Calculated properties

When Hf3ZrZn8 [P3m1] is calculated with DFT (r2SCAN), the convex hull distance ΔE_hull is 7 meV atom⁻¹, the cohesive energy is 3.35 eV atom⁻¹, the total density of states (TDOS) at E_F is 0.41 per eV per atom, the band value of the electronic specific heat coefficient is 11.5 mJ/(mol K²), the ρ is 9.80 g cm⁻³ and the E_form (SOC) is -0.302 eV atom⁻¹.

We ran r2SCAN+rVV10 on Ba₄NiRh₂Zn [P-6m2, no. 187] and found that its convex hull distance ΔE_hull is 12 meV atom⁻¹, its cohesive energy is 3.62 eV atom⁻¹, its total density of states (TDOS) at E_F is 0.35 per eV per atom, its band value of the electronic specific heat coefficient is 6.72 mJ/(mol K²) and its ρ is 5.29 g cm⁻³.

We ran DFT (r2SCAN) on Tb₂Os₃Si₅ [P4/mnc, no. 128] (remark: 4f levels left out) and found that its convex hull distance ΔE_hull is 0.0 meV atom⁻¹, its total density of states (TDOS) at E_F is 0.26 per eV per atom, its band value of the electronic specific heat coefficient is 6.1 mJ/(mol K²), its ρ is 10.51 g cm⁻³ and its E_form (SOC) is -0.784 eV atom⁻¹.

We ran DFT (r2SCAN) on K3Rh2O6 [R-3] and found that its convex hull distance ΔE_hull is 0.0 meV atom⁻¹, its cohesive energy is 4.04 eV atom⁻¹, its total density of states (TDOS) at E_F is 0.11 per eV per atom, its band value of the electronic specific heat coefficient is 2.8 mJ/(mol K²) and its ρ is 3.95 g cm⁻³.

We ran DFT (r2SCAN) on ZrCuZn₂ [Cmcm, no. 63] and found that its convex hull distance ΔE_hull is 22 meV atom⁻¹, its cohesive energy is 3.41 eV atom⁻¹, its total density of states (TDOS) at E_F is 0.49 per eV per atom, its band value of the electronic specific heat coefficient is 4.60 mJ/(mol K²) and its ρ is 7.70 g cm⁻³.

When NiInGa [F-43m] is calculated with DFT (r2SCAN), the convex hull distance ΔE_hull is 102 meV atom⁻¹, the cohesive energy is 3.50 eV atom⁻¹, the total density of states (TDOS) at E_F is 0.41 per eV per atom, the band value of the electronic specific heat coefficient is 2.91 mJ/(mol K²) and the ρ is 7.81 g cm⁻³.

When WAlGe [F222, no. 22] is calculated with DFT (r2SCAN), the convex hull distance ΔE_hull is 57 meV atom⁻¹, the cohesive energy is 5.18 eV atom⁻¹, the total density of states (TDOS) at E_F is 0.42 per eV per atom, the band value of the electronic specific heat coefficient is 3.00 mJ/(mol K²), the ρ is 10.48 g cm⁻³ and the E_form (SOC) is -0.021 eV atom⁻¹.

When NiPtAs₄ [P2₁/c, no. 14] is calculated with DFT (r2SCAN), the convex hull distance ΔE_hull is 24 meV atom⁻¹, the cohesive energy is 4.05 eV atom⁻¹, the total density of states (TDOS) at E_F is 0.10 per eV per atom, the band value of the electronic specific heat coefficient is 1.38 mJ/(mol K²), the ρ is 9.00 g cm⁻³ and the E_form (SOC) is -0.411 eV atom⁻¹.